Simulation summary

PET-MAD-S 1.6 (machine-learned potential) gives Ga4BAs5 in No. 82 a lowest optical-branch frequency at the BZ center (negative for an imaginary mode) of 103.5 1/cm, an average lattice thermal conductivity at room temperature of 26.99 W m⁻¹ K⁻¹, an in-plane (⊥ c) lattice thermal conductivity at room temperature of 27.62 W m⁻¹ K⁻¹, a κL along the c axis at room temperature of 25.71 W m⁻¹ K⁻¹ and an average lattice thermal conductivity of the isotopically pure crystal at room temperature of 27.53 W m⁻¹ K⁻¹.

r2SCAN meta-GGA gives PdCu4Sb in F-43m a lowest optical-branch frequency at the BZ center (negative for an imaginary mode) of 44.05 1/cm.

r2SCAN meta-GGA predicts that CoZr5 in No. 123 (under +1.5% shear between [100] and [001]) has a lowest optical-branch frequency at the BZ center (negative for an imaginary mode) of 56.89 1/cm.

HSE06 hybrid DFT gives Cd6SeS3Te2 in No. 5 (under +3.6% shear between [100] and [010]) a lowest optical-branch frequency at the BZ center (negative for an imaginary mode) of 39.90 1/cm.

r²SCAN+D3(BJ) gives KHS in No. 11 (biaxially strained by +2.4% in the (001) plane) a lowest optical-branch frequency at the BZ center (negative for an imaginary mode) of 54.24 1/cm, a direction-averaged optical dielectric constant of 2.700 and a polarization-averaged long-wavelength refractive index of 1.643.

DFT (PBEsol) gives InSbTeO6 in No. 149 a lowest optical-branch frequency at the BZ center (negative for an imaginary mode) of 57.02 1/cm.

PET-MAD-S 1.6 (machine-learned potential) predicts that GaNbY in No. 129 has a lowest optical-branch frequency at the BZ center (negative for an imaginary mode) of 93.08 1/cm.

rVV10 gives LaH2Br in R-3m (at 3 GPa) a lowest optical-branch frequency at the BZ center (negative for an imaginary mode) of 49.39 1/cm.

DFT (PBEsol) gives La2NiZnSi2 in Pmm2 (remark: doubtful: it relaxed to a cell whose proportions differ from the given one's by over 8%) a lowest optical-branch frequency at the BZ center (negative for an imaginary mode) of 68.51 1/cm, an EPC constant λ of 0.665 and an electron mean free path λ (300 K) of 2.782 nm.

DFT (PBEsol) predicts that Al9NbTaW in No. 42 has a lowest optical-branch frequency at the BZ center (negative for an imaginary mode) of 67.75 1/cm, an EPC constant λ of 0.526 and an electron mean free path λ (300 K) of 5.298 nm.

DFT (PBEsol) predicts that PdV2BaO8 in No. 147 (biaxially strained by -2% in the (11-20) plane) has a lowest optical-branch frequency at the BZ center (negative for an imaginary mode) of 77.09 1/cm, a direction-averaged optical dielectric constant of 5.806 and a polarization-averaged long-wavelength refractive index of 2.409.

PET-OMAD-S (machine-learned potential) gives Ga4Ti2Lu in No. 139 (+3.6% uniaxial strain parallel to [001]) a lowest optical-branch frequency at the BZ center (negative for an imaginary mode) of 46.77 1/cm.

DFT (PBEsol) predicts that CrMgH6 in No. 148 has a lowest optical-branch frequency at the BZ center (negative for an imaginary mode) of -694.4 1/cm.

DFT (PBEsol) gives GaAl2As2Bi in I-4m2 a lowest optical-branch frequency at the BZ center (negative for an imaginary mode) of 47.54 1/cm.

HSE06 hybrid DFT gives ordered Mg0.5Cd0.5Se in No. 123 a lowest optical-branch frequency at the BZ center (negative for an imaginary mode) of 53.80 1/cm.

r2SCAN meta-GGA predicts that TiGeO4 in No. 119 (biaxially strained by -2.4% in the (110) plane) has a lowest optical-branch frequency at the BZ center (negative for an imaginary mode) of 187.0 1/cm, a direction-averaged optical dielectric constant of 4.837 and a polarization-averaged long-wavelength refractive index of 2.199.